compound & space group & theory & result \\
\hline
Nb$_2$CSi & R$\bar{3}$m & PET-OMat-S (machine-learned potential) & cell volume (hexagonal axes) 172.8 Å³; number of formula units Z 3 \\
PdCs$_2$Te$_2$ & Pbam & r²SCAN+rVV10 & cell volume (10 atoms) 430.6 Å³ \\